Calculated properties

CuTl3Sb2Te2 [P-4m2]; HISS; unit cell volume (Z = 1) 268.5 Å³
cubic YNi₃Al₄ [Im3̄m]; DFT-r2SCAN; unit cell volume (16 atoms) 238.0 Å³
trigonal HgCdSe₂ [P3m1]; Stillinger-Weber (force field); unit cell volume 111.7 Å³; number of formula units Z 1
monoclinic Ba₃Au₂Ga₄ [C2/m]; DFT-r2SCAN; unit cell volume 515.9 Å³; number of atoms in the cell 18
trigonal AlAsO₄ [P3₂21]; DFT-PBEsol; unit cell volume 250.1 Å³; number of atoms in the cell 18; volume per atom 13.90 Å³
rhombohedral CaCu₄P₂ [R3̄m]; DFT-r2SCAN; unit cell volume (hexagonal axes, Z = 3) 308.9 Å³
V4Mn [I4/m]; r²SCAN+rVV10; unit cell volume (10 atoms) 124.7 Å³
monoclinic ordered Cs₀.₅K₂.₅H₂F [C2/m]; DFT-PBEsol; unit cell volume (24 atoms) 526.3 Å³